DFT results

ordered ZrSe$_{1.5}$S$_{1.5}$ (Pm), temperature: 300, bands: hse06, doping: 19; Boltzmann transport at a constant relaxation time (r2SCAN's bands fitted to HSE06's, without spin-orbit coupling); Seebeck coefficient with 10¹⁹ electrons per cm³ at 300 K from the bands alone -350 μV/K; conductivity mass with 10¹⁹ electrons per cm³ at 300 K 0.56 mₑ; complexity factor with 10¹⁹ electrons per cm³ at 300 K 4.4; peak power factor with electrons at 300 K for 10 fs 14.5 μW/(cm K²); peak power factor with electrons at 300 K for 10 fs along the best axis 25.5 μW/(cm K²); ratio of the best axis's peak power factor with electrons at 300 K to the worst axis's at that doping 23.9
NbRu$_2$ScTe$_2$ (P-4m2); DFT-r2SCAN; volume 20.0 Å³/atom